Calculated properties

Formula; Space group; Method; Result
B-tantalum pentoxide; -; HSE06; "unit cell volume 336.3 Å³; number of formula units Z 4; volume per atom 12.01 Å³"
GaB2P3; Imm2; PBEsol; "unit cell volume (Z = 2) 167.7 Å³; volume per atom 13.98 Å³"
orthorhombic LaIrGa₃; Fmm2; LDA; unit cell volume (Z = 4) 381.2 Å³
trigonal Hf₂ZrRu₃; P-3m1; r2SCAN; unit cell volume (Z = 2) 203.9 Å³
monoclinic C₁₄H₈S₂; P2₁/c; PET-OMAD-S+D3(BJ) (machine-learned potential); "unit cell volume (Z = 2) 492.9 Å³; volume per atom 10.27 Å³"
tetragonal BaPd₂Au₄; I4/mmm; r2SCAN+SOC; "unit cell volume 278.0 Å³; number of atoms in the cell 14"
Cs2BeSnTe4; Fddd; r2SCAN+rVV10; "unit cell volume 2582 Å³; number of atoms in the cell 64"
orthorhombic SnSi₂Ge; Fmm2; PET-OMAD-S (machine-learned potential); "unit cell volume 404.1 Å³; number of formula units Z 4; volume per atom 25.25 Å³"
CaMn2Si2; I4/mmm; PBE; "unit cell volume 162.0 Å³; number of formula units Z 2; volume per atom 16.20 Å³"
Na4PbMgIn2Se2S6; P2/m; r2SCAN; "unit cell volume 349.3 Å³; number of atoms in the cell 16; volume per atom 21.83 Å³"
rhombohedral Ca₂Mg₃Cu; R-3m; r2SCAN+D4; unit cell volume (hexagonal axes, Z = 3) 448.6 Å³
orthorhombic LaYFe₂Ge₂Si₄; Amm2; PBEsol; "unit cell volume 330.7 Å³; number of formula units Z 2"